At the r²SCAN level, MnP-type MoAs (Pnma) shows a r²SCAN fraction of the positive part of CTE(300 K) compensated by modes with γ$_i$ < 0 of 0.00 %, a r2SCAN full-QHA average linear CTE at 300 K of 8.8 ppm/°C and a product of the modulus of elasticity E and the squared mean coefficient of linear thermal expansion at 300 K from r²SCAN of 15.8 J/(m³ K²). According to r²SCAN, Sc$_2$Ni$_3$ (Cmce) has a r²SCAN fraction of the positive part of CTE(300 K) compensated by modes with γ$_i$ < 0 of 0.00 % and a r2SCAN full-QHA average linear CTE at 300 K of 12.4 ppm/°C. At the r²SCAN level, La$_2$Ga$_2$Ge$_3$ (C2/m) shows a r²SCAN fraction of the positive part of CTE(300 K) compensated by modes with γ$_i$ < 0 of 0.00 % and a r2SCAN full-QHA average linear CTE at 300 K of 14.0 ppm/°C.